Simulation summary

Compound	Space group	Theory	Thermal expansion coefficient along the c axis at 300 K from a machine-learned potential [ppm/°C]
Y2WOs3Al8	Cmcm	a learned potential, quasi-harmonic to first order, on a structure that the potential relaxed and DFT didn't	4.7
Tb2Rh3In	P-3m1	a learned potential, quasi-harmonic to first order, on a structure that the potential relaxed and DFT didn't	6.7